Calculated properties

[DFT-r2SCAN] NbTaC in Pca2_1: cell volume (12 atoms) = 166.9 Å³
[DFT-r2SCAN] RuTiSi in P-62m: unit cell volume (Z = 3) = 127.5 Å³